Within a dielectric-dependent hybrid + SOC, β-Al0.75Ga1.25O3/β-Al0.75In0.25GaO3 on β-Al0.75Ga1.25O3(010) is found to have an electron barrier from the first layer into the second of -0.293 eV, a computed first layer's gap of 5.973 eV and a computed second layer's gap of 5.644 eV.

Within HSE06 + SOC, In0.0625Al0.8125Ga0.125As0.3125Sb0.6875/In0.4375Al0.1875Ga0.375As0.9375Sb0.0625 on InP(001) is found to have an electron barrier from the first layer into the second of -0.781 eV, a hole barrier from the first layer into the second of 0.321 eV, a computed first layer's gap of 1.280 eV and a computed second layer's gap of 0.820 eV.

Within a dielectric-dependent hybrid + SOC, a K0.5Na0.5NbO3/K0.5Ag0.5NbO3 heterostructure on a (001) K0.5Ag0.5NbO3 substrate (remark: this method failed a lab check: barrier for electrons) is found to have an electron barrier from the first layer into the second of -0.046 eV.

an Al0.6875Ga0.3125N/GaN heterostructure on a (0001) AlN substrate was studied in HSE06 + SOC, where its electron barrier from the first layer into the second equals -0.865 eV, its computed first layer's gap equals 4.797 eV and its computed second layer's gap equals 3.325 eV.

Si0.90625Sn0.09375/Ge on Ge(001) was studied in HSE06 + SOC, where its electron barrier from the first layer into the second equals 0.581 eV and its computed second layer's gap equals 0.716 eV.

Within HSE06 + SOC, an InAs0.5Sb0.5/In0.4375Ga0.5625Sb heterostructure on a (001) In0.4375Ga0.5625Sb substrate is found to have an electron barrier from the first layer into the second of 0.382 eV, a hole barrier from the first layer into the second of -0.214 eV, a computed first layer's gap of 0.068 eV and a computed second layer's gap of 0.236 eV.

Within HSE06 + SOC, In0.5Ga0.5Sb/In0.1875Al0.8125As0.5Sb0.5 on GaSb(001) is found to have an electron barrier from the first layer into the second of 0.338 eV, a hole barrier from the first layer into the second of 0.734 eV, a computed first layer's gap of 0.328 eV and a computed second layer's gap of 1.40 eV.

Within HSE06 + SOC, a GaAs/In0.3125Al0.25Ga0.4375P heterostructure on a (001) GaAs substrate is found to have an electron barrier from the first layer into the second of 0.205 eV, a hole barrier from the first layer into the second of 0.535 eV, a computed first layer's gap of 1.304 eV and a computed second layer's gap of 2.044 eV.

Within HSE06 + SOC, MgSe0.5625Te0.4375/InP0.5625Sb0.4375 on MgSe0.5625Te0.4375(110) (remark: this method failed a lab check: barrier for electrons) is found to have an electron barrier from the first layer into the second of -1.010 eV.

Within a dielectric-dependent hybrid + SOC, a LaLuO3/BaSnO3 heterostructure on a (001) BaSnO3 substrate (remark: this method failed a lab check: barrier for electrons) is found to have an electron barrier from the first layer into the second of -4.456 eV.

Within HSE06 + SOC, an In0.1875Al0.8125As0.3125P0.6875/GaAs0.8125P0.1875 heterostructure on a (001) GaAs substrate is found to have an electron barrier from the first layer into the second of 0.147 eV, a hole barrier from the first layer into the second of -0.675 eV, a computed first layer's gap of 1.987 eV and a computed second layer's gap of 1.459 eV.

Within HSE06 + SOC, a MgS0.375Se0.625/Zn0.0625Cd0.9375S0.9375Se0.0625 heterostructure on a (001) InP substrate is found to have an electron barrier from the first layer into the second of -1.232 eV, a hole barrier from the first layer into the second of -0.411 eV, a computed first layer's gap of 3.686 eV and a computed second layer's gap of 2.043 eV.